r²SCAN+rVV10 run on ZnSi(OH)6 in R3 finished: mass per unit volume = 3.34 g/cm3, energy relative to competing phases = 39 meV/atom, E_coh = 4.23 eV per atom
PBEsol run on NaLi3O2 in Pn-3m (remark: doubtful) finished: hole effective mass (harmonic mean over directions) = 1.504 m₀
PBE run on K2PdAs2 in No. 63 finished: volume per atom = 28.0 A^3/atom
PBE run on NbVB in No. 156, with the lattice vectors of NbVC finished: density of states within about 0.2 eV of the Fermi energy = 0.722 states/eV per atom, average Fermi velocity = 3.402 10⁵ m/s
r²SCAN+rVV10 with independent particles and HSE06's gap, where absorption reaches 1 per μm run on Rb3(NO2)Br2 in No. 1, gap: HSE06, wavelength: 589, thickness: 500 (remark: by direct transitions alone, 0.14 eV above the indirect gap) finished: photon energy at which the absorption coefficient reaches 1 μm⁻¹ = 4.74 eV
r2SCAN run on Mg3Ru5PdSn3 in No. 44 finished: volume per atom = 15.6 A^3/atom
PBEsol run on SrCuP in P63/mmc finished: volume per atom = 20.2 A^3/atom
PBEsol run on LiMgF3 in P21/c finished: low-frequency dielectric constant = 12.0
r2SCAN run on MoRe3O8 in No. 1 (remark: the magnetic order is undecided) finished: magnetic moment per atom = 0.11 μB per atom
r2SCAN run on CeIr2Pt2B4 in No. 81 finished: volume per atom = 13.4 A^3/atom
PBE run on TiV2Sb in No. 131 finished: enthalpy of formation = -0.23 eV per atom
r2SCAN run on MgPt2WO8 in No. 12, spin-restricted finished: mass per unit volume = 8.88 g/cm3, E_coh = 5.04 eV per atom